{"formula": "O2 Te1 Y2", "sg": "I4/mmm, #139", "xc": "HSE06", "volume of the unit cell (10 atoms) [Å³]": 190.7}
{"formula": "YPdAg4", "sg": "R3m", "xc": "optB86b-vdW", "unit-cell volume (hexagonal axes) [Å³]": 337.0, "number of atoms in the cell": 18}
{"formula": "InGa2AlO6", "sg": "Cm", "xc": "PBE", "cell volume V (20 atoms) [Å³]": 232.5}
{"formula": "Au1 Cu3 Pd1 Pt1", "sg": "I4/mmm, #139", "xc": "PBEsol", "conventional cell volume [Å³]": 322.9, "number of formula units Z": 4}